When orpiment (As2S3) (P21/c) is calculated with r²SCAN+rVV10, the energy above hull is 0.0 meV/atom, the cohesive energy is 3.24 eV/atom and the density is 3.46 g/cm³. In experiments on As2S3 (P21/c), the density is 3.4 g/cm³ (orpiment). In experiments on As2S3 (phase not stated), the cohesive energy is 3.32 eV per atom (heats of formation).

We ran r²SCAN+rVV10 on Cl$_{18}$HfNb$_{6}$ (R$\bar{3}$) and found that its energy above hull is 0.0 meV/atom, its cohesive energy is 4.57 eV/atom, its density is 3.73 g/cm³ and its formation energy with spin-orbit coupling is -1.733 eV/atom.

We ran r²SCAN+rVV10 on AuClF (P$\bar{1}$) and found that its energy above hull is 40 meV/atom, its cohesive energy is 2.73 eV/atom, its density is 7.48 g/cm³ and its formation energy with spin-orbit coupling is -0.733 eV/atom.

When In$_{2}$S$_{2}$Se$_{2}$Zn (P1) is calculated with r²SCAN+rVV10, the energy above hull is 18 meV/atom, the cohesive energy is 3.42 eV/atom and the density is 4.86 g/cm³.

We ran DFT-r2SCAN on IIrO$_{6}$Sr (P312) and found that its energy above hull is 65 meV/atom, its cohesive energy is 4.25 eV/atom, its density is 6.49 g/cm³ and its formation energy with spin-orbit coupling is -1.225 eV/atom.

We ran DFT-r2SCAN on black dioptase (CuSiO3) (R-3) and found that its energy above hull is 50 meV/atom, its cohesive energy is 5.49 eV/atom and its density is 2.98 g/cm³.

When SrCa(OH)2Br2 (P3m1) is calculated with DFT-r2SCAN, the energy above hull is 12 meV/atom, the cohesive energy is 4.29 eV/atom and the density is 3.57 g/cm³.

When TlAgCuBr3 (P21/m) is calculated with r²SCAN+rVV10, the energy above hull is 29 meV/atom, the cohesive energy is 2.91 eV/atom, the density is 6.34 g/cm³ and the formation energy with spin-orbit coupling is -0.528 eV/atom.

We ran DFT-r2SCAN on BaPdSr$_{4}$ (C2/c) and found that its energy above hull is 11 meV/atom, its cohesive energy is 2.46 eV/atom and its density is 3.32 g/cm³.

We ran r²SCAN+rVV10 on Cl$_{5}$Fr$_{4}$Tl (I4) and found that its energy above hull is 53 meV/atom, its density is 5.10 g/cm³ and its formation energy with spin-orbit coupling is -1.987 eV/atom.

We ran DFT-r2SCAN on zinc silicon nitride (ZnSiN$_{2}$) (I$\bar{4}$2d) and found that its energy above hull is 7 meV/atom, its cohesive energy is 4.89 eV/atom and its density is 4.93 g/cm³.

When AlInMgSe$_{4}$ (I$\bar{4}$) is calculated with r²SCAN+rVV10, the energy above hull is 4 meV/atom, the cohesive energy is 3.75 eV/atom and the density is 4.25 g/cm³.

We ran r²SCAN+U on Ba$_{3}$Fe$_{2}$O$_{8}$Ti (Ama2) and found that its energy above hull is 29 meV/atom and its density is 5.78 g/cm³.

When MgGaAlTe2Se2 (P1) is calculated with r²SCAN+rVV10, the energy above hull is 45 meV/atom, the cohesive energy is 3.53 eV/atom, the density is 4.44 g/cm³ and the formation energy with spin-orbit coupling is -0.814 eV/atom.

When BNbO$_{4}$ (I$\bar{4}$) is calculated with DFT-r2SCAN, the energy above hull is 161 meV/atom, the cohesive energy is 6.63 eV/atom and the density is 2.62 g/cm³. As measured, BNbO4 (zircon type, I41/amd) has a density of 5.27 g/cm³ (X-ray density).

We ran DFT-r2SCAN on O$_{6}$PbPuRu (P$\bar{3}$1c) and found that its energy above hull is 82 meV/atom, its cohesive energy is 5.13 eV/atom, its density is 7.97 g/cm³ and its formation energy with spin-orbit coupling is -1.841 eV/atom.